{"formula": "trigonal Ru₂BiO₆ (0001)", "sg": "P3̄1m", "case": "terminated by a half-occupied layer of Bi, with 3 O beneath", "xc": "DFT-r2SCAN", "surface energy [J/m2]": 0.66}
{"formula": "CrCo2Ge", "sg": "Fm-3m", "case": "(110) surface, 8.0 Å film", "xc": "SevenNet-0 (machine-learned potential)", "surface energy [J/m2]": 1.47}